Simulation summary

Formula & Space group & Functional & Remark & Total magnetic moment [μB per formula unit] \\
\hline
CrRb$_{3}$F$_{7}$ & P4/mbm & r2SCAN+U & the magnetic order is undecided & 0.00 \\
Mg$_{2}$BO$_{3}$F & Pnma & PBE0 & - & 0.00 \\
Bi2AlFeO6 & R3 & PBE+U & not the ground state & 5.0 \\
CaMgIn & Pnma & r2SCAN & - & 0.00 \\
Cd$_{4}$CaSr & Imm2 & r2SCAN & - & 0.00 \\
cubic V$_{2}$AlO$_{4}$ & - & r2SCAN & other calculations of this phase find no net moment & 5.00 \\
NiPd$_{3}$Fe$_{4}$ & I4/mmm & r2SCAN & - & 13.78 \\
Be$_{3}$IrCo$_{2}$Th$_{3}$ & P-62m & r2SCAN & - & 0.00 \\
NaSbSe2 & P2/c & r2SCAN+rVV10 & - & 0.00 \\
In$_{4}$ScAg$_{5}$Se$_{10}$ & I-42d & r2SCAN+rVV10 & - & 0.00 \\
LuIn$_{23}$Al$_{8}$P$_{32}$ & P-42m, No. 111 & r2SCANh & - & 0.00 \\
Np$_{2}$RhRb$_{2}$S$_{6}$ & C2/m & r2SCAN+rVV10 & - & 7.00 \\